BiF2HO (space group #9) by r2SCAN => total magnetic moment 0.00 μB/formula unit